First-principles data

1. titanium on aluminum nitride (10-10): r²SCAN with HSE06 band edges (remark: this method failed its lab check) electron barrier 2.00 eV, hole barrier 3.61 eV